Computed values

According to WC, cubic TiMnPtTl (space group F-43m) (remark: doubtful; another spin order may be lower) has a magnetic moment of 2.76 μB/formula unit.

At the DFT (r2SCAN) level, orthorhombic MoAgSi2 (space group Pmmn) shows a magnetic moment of 0.00 μB per formula unit.

At the DFT (r2SCAN) level, LaPd2 (space group Cmcm) shows a total spin moment of 0.00 μB/formula unit.

At the hybrid DFT (HSE06) level, chalcopyrite BeSiN2 (space group I-42d) shows a net magnetic moment of 0.00 μB/formula unit.

According to PBE0, orthorhombic Sr5(BO3)3I (space group C222_1) has a magnetic moment per formula unit of 0.00 μB.

According to DFT (r2SCAN), orthorhombic Cs2MgO2 (space group Ibam) has a total spin moment of 0.00 μB per formula unit.

According to r2SCAN+rVV10, tetragonal Sn3O4F4 (space group P-4m2) has a net moment m per formula unit of 0.00 Bohr magnetons.

According to DFT (r2SCAN), tetragonal Ni2SbO5 (space group I4_1/amd) (remark: another spin order may be lower) has a total spin moment of 3.00 μB/formula unit.

At the DFT (r2SCAN) level, tetragonal RbInTe2 (space group I4/mcm) shows a magnetic moment of 0.00 μB per formula unit.

According to r2SCAN+rVV10, orthorhombic MnCo2Sn3 (space group Cmmm) (remark: other calculations of this phase find no net moment) has a total magnetic moment of 4.37 μB per formula unit.

According to DFT (r2SCAN), 6H-perovskite NaBa3Ru2O9 has a net moment of 0.00 μB/formula unit.

At the DFT (LDA) level, V6NiSi (space group Pm-3) shows a net magnetic moment of 0.00 μB/formula unit.